Cd<sub>3</sub>S<sub>2</sub>Se (Immm, orthorhombic) / LDA / unit cell volume (Z = 2): 240.7 Å³
Ta<sub>2</sub>InAl (I-4m2, tetragonal) / GGA-PBEsol / unit cell volume: 142.4 Å³ / number of formula units Z: 2
Hf2NbGa (P4/mmm) / HISS / unit cell volume: 77.49 Å³ / number of formula units Z: 1
Na<sub>6</sub>Hf<sub>2</sub>O<sub>7</sub> (P-1, triclinic) / r²SCAN / unit cell volume: 193.2 Å³ / number of formula units Z: 1